Computed values

ZnBeSe2 [P-4m2] by r2SCAN+rVV10 -> unit-cell volume 78.64 Å³, number of atoms in the cell 4